r2SCAN predicts that monoclinic Sr2SnO(PO4)2 in C2/c has a hole effective mass at 8° from [10−1] of 3.4 m₀ and a hole effective mass at 4° from [101] of 7.4 m₀. r2SCAN+rVV10 gives monoclinic C10H10N4O in Cc a C 2p electron count per atom (filled states) of 2.7, a C 2p-band center vs. VBM (occupied states) of -5.08 eV, a H 1s electron count per atom (filled states) of 0.6, a H 1s-band center vs. VBM (occupied states) of -6.29 eV, an O 2p electron count per atom (filled states) of 4.4 and an O 2p-band center vs. VBM (occupied states) of -3.85 eV. r2SCAN shifted to the HSE06 gap gives monoclinic LiPoO2Br in P2_1/m a threshold energy for direct absorption of 1 per micrometer of 4.38 eV, a computed absorption edge offset above E_g of 0.14 eV, a threshold energy for direct absorption of 10 per micrometer of 4.51 eV, a direct absorption coefficient at 589 nm of 0.00 per μm and a limiting efficiency of a 0.5-micrometre-thick solar cell based on the direct absorption spectrum of 0.0 %. r2SCAN+U gives tetragonal Rb2V4O9 in P4_2/m a mean Bader charge on rubidium atoms of 0.90 e, a mean Bader charge on vanadium atoms of 2.09 e and a mean Bader charge on oxygen atoms of -1.13 e. r2SCAN + spin-orbit coupling predicts that tetragonal CoRhPt2 in P4/mmm has a Co orbital magnetic moment (spin quantization axis along c) of 0.101 μ_B, a Rh orbital magnetic moment (spin quantization axis along c) of 0.041 μ_B and an orbital moment μ_L of Pt for spins parallel to the a axis of 0.041 μ_B. r2SCAN predicts that tetragonal MgGaAlO4 in P4_122 has a u_rms,∥c(Mg, 298 K) of 0.064 Å, a √⟨u_⊥c²⟩ of Mg at 298 K of 0.064 Å, a u_rms,∥c(Ga, 298 K) of 0.057 Å, a √⟨u_⊥c²⟩ of Ga at 298 K of 0.057 Å, a u_rms,∥c(Al, 298 K) of 0.056 Å and a √⟨u_⊥c²⟩ of Al at 298 K of 0.056 Å. r2SCAN predicts that amorphous Zr29Y27Cu22Ti22 (remark: a learned potential made the glass) has a density of 5.72 g/cm³. r2SCAN+rVV10 gives K6Po2O in P-3m1 a formation energy relative to the convex hull of 0.0 meV per atom, an E_coh per atom of 2.63 eV per atom, a density of 3.68 g/cm³ and a spin-orbit-corrected formation energy per atom of -1.104 eV per atom. HSE06 + spin-orbit coupling predicts that Ga0.875In0.125As/In0.5625Al0.1875Ga0.25P (substrate: GaAs(001)) has a conduction band discontinuity ΔE_c (positive if higher in In0.5625Al0.1875Ga0.25P) of 0.396 eV, a valence band discontinuity ΔE_v (positive if higher in Ga0.875In0.125As) of 0.600 eV, a computed band gap E_g of Ga0.875In0.125As of 1.09 eV and a computed band gap E_g of In0.5625Al0.1875Ga0.25P of 2.08 eV. PET-OMAD-S (machine-learned potential) predicts that tetragonal Pb2CdSnTe4 in P4mm (ε_biax = -1.6% in the (110) plane) has a softest optical mode frequency at q = 0 (negative if unstable) of -25.36 cm^-1. r2SCAN predicts that trigonal calcium nitride in P-3m1 has an energy spacing of the two uppermost valence bands of 0.11 eV. PBEsol predicts that trigonal YTi2N3 in P-3m1 has a softest optical mode frequency at q = 0 (negative if unstable) of 164.3 cm^-1, an ab-plane electron-phonon resistivity at 300 K of 24.05 μΩ cm, a ρ_c (phonon-limited, 300 K) of 24.84 μΩ cm, a λ_ep of 0.604 and an electronic mean free path at T = 300 K of 5.234 nm. r2SCAN with HSE06 band edges predicts that SiGe(110) contacted by Pd has an electron injection barrier of 0.756 eV and a hole injection barrier of 0.278 eV. PBEsol gives Ce2Ta2C3 in C2/m an E_f of -0.5 eV per atom. r2SCAN predicts that cubic U4Ru7B6 in Im-3m has an E_f of -0.3 eV per atom. r2SCAN predicts that tetragonal Ni2PdCu9 in P4/mmm (remark: metallic, and in good metals electrons carry most of the heat) has a K/G of 3.16, a longitudinal wave speed c_L of 5.12 km s⁻¹, a speed of sound (transverse waves) of 2.41 km s⁻¹, an average acoustic velocity of 2.72 km s⁻¹, a Θ_D of 358 K and a minimum lattice thermal conductivity κ_min of 1.1 W/(m K). r2SCAN gives cubic HgZn3S4 in P-43m a maximum phonon frequency of 328 cm^-1, a frequency of the uppermost LO branch as q → 0 of 322 cm^-1, an average phonon frequency of 195 cm^-1, an equivalent Debye temperature for the first phonon frequency moment of 374 K, a largest gap in the vibrational density of states (VDOS) of 51 cm^-1 and a zero-point vibrational energy of 36.3 meV per atom. r2SCAN predicts that trigonal BaSrAg2Ga2 in P-3m1 has a density of 5.813 g/cm³, a ⟨d_NN⟩ of 2.944 Å, an a-axis lattice constant of 4.639 Å, a cell parameter along the c axis of 8.890 Å and a ⟨d⟩ from the Ag site to its 3 NNs of 2.679 Å. r2SCAN+rVV10 gives K6HgS4 in P63mc a formation energy relative to the convex hull of 0.0 meV per atom, an E_coh per atom of 2.87 eV per atom, a density of 2.87 g/cm³ and a spin-orbit-corrected formation energy per atom of -1.182 eV per atom. r2SCAN predicts that NiRh5Pt6 in Immm has a ⟨V_Bader⟩(Ni) of 10.1 Å3, a ⟨V_Bader⟩(Rh) of 13.5 Å3 and a ⟨V_Bader⟩(Pt) of 15.8 Å3. r2SCAN+rVV10 predicts that monoclinic KTlCdBr4 in P2_1/m has a ⟨V_Bader⟩(K) of 22.1 Å3, a ⟨V_Bader⟩(Tl) of 32.1 Å3, a ⟨V_Bader⟩(Cd) of 20.4 Å3 and a ⟨V_Bader⟩(Br) of 40.6 Å3. r2SCAN+rVV10 gives C9H9NO4 in P-1 a second-order elastic constant C45 of 1.3 GPa, a second-order elastic constant C46 of 0.6 GPa and a second-order elastic constant C56 of -0.3 GPa. HSE06 predicts that a neutral vacancy on the tungsten sublattice (V_W) in hexagonal Nb4WC2N3 in P-6m2 (supercell size: 40 atoms) has a DOS near E_F (about ±0.4 eV) of 0.368 states/eV per atom. r2SCAN0 predicts that rhombohedral KAg2SbCl6 in R-3 has a computed E_g^dir of 5.078 eV.